At the r²SCAN+rVV10 level, In2Se6Ta3 in No. 187 shows a formation energy relative to the convex hull of 17 meV per atom, an E_coh of 5.01 eV atom⁻¹, a DOS at EF of 0.29 per eV per atom, a bare electronic specific heat coefficient γ of 7.5 mJ/(mol K²), a mass density of 8.35 g/cm3 and an E_form (SOC) of -0.779 eV atom⁻¹.
According to r²SCAN+rVV10, Sb4Te3 in No. 166 has a formation energy relative to the convex hull of 6 meV per atom, an E_coh of 2.76 eV atom⁻¹, a DOS at EF of 0.03 per eV per atom, a bare electronic specific heat coefficient γ of 0.49 mJ/(mol K²), a mass density of 6.41 g/cm3 and an E_form (SOC) of -0.080 eV atom⁻¹.